MgRu$_{4}$Si$_{3}$ (space group P4/mmm)
functional: r²SCAN
partial DOS of Ru 4d states at E$_{F}$ per eV and Ru atom: 0.68
partial DOS of Si 3p states at E$_{F}$ per eV and Si atom: 0.11

Y$_{2}$ScAlN$_{4}$ (space group Pmmm)
functional: PET-MAD-S 1.6 (machine-learned potential)
remark: without LO-TO splitting
highest phonon wavenumber at q = 0 (without LO–TO splitting): 668 cm^-1

Ca$_{2}$Ag$_{5}$Zn$_{4}$ (space group Fmmm)
functional: r²SCAN
partial DOS of Ca 3d states at E$_{F}$ per eV and Ca atom: 0.49
partial DOS of Ag 4d states at E$_{F}$ per eV and Ag atom: 0.046
partial DOS of Zn 3d states at E$_{F}$ per eV and Zn atom: 0.005

CsPbVSe$_{4}$ (space group P2$_{1}$2$_{1}$2$_{1}$)
functional: r2SCAN+rVV10
computed bandgap: 1.13 eV

Mg2ZrIr2 (space group Cmmm)
functional: r²SCAN
ΔH$_{f}$: -0.58 eV/atom

Pd$_{8}$Au$_{2}$S (space group P$\bar{1}$)
functional: r²SCAN
nearest-neighbour Pd–S distance: 2.22 Å
nearest-neighbour Pd–Au distance: 2.76 Å
Pd–Pd nearest-neighbor distance: 2.77 Å

CuInGeSe$_{4}$ (space group I$\bar{4}$), Nd at the In position, growth conditions giving the lowest defect formation energy
functional: r2SCAN+rVV10 with HSE06 band edges
formation energy in the 0 charge state with the Fermi level at the valence band maximum: 1.81 eV
formation energy in the -1 charge state with the Fermi level at the valence band maximum: 3.54 eV
formation energy in the -2 charge state with the Fermi level at the valence band maximum: 4.90 eV

Hf$_{3}$TiC$_{2}$N$_{2}$ (space group P4/mmm)
functional: r²SCAN
density ρ: 11.43 g/cm^3
mean nearest-neighbour (NN) spacing: 2.227 Å
a-axis length: 3.191 Å
unit cell dimension c: 9.066 Å
average Ti-site bond length (6 nearest neighbors): 2.249 Å